Calculated properties

Q: What does DFT-r2SCAN give for interstitial S in Nb10C7 in C2/m?
A: The binding energy of an extra sulfur atom to the host lattice is 1.15 eV, the volume change on inserting one S atom is 8.9 Å3 and the ΔM$_{tot}$ of the cell on adding one S atom is 0.00 μB.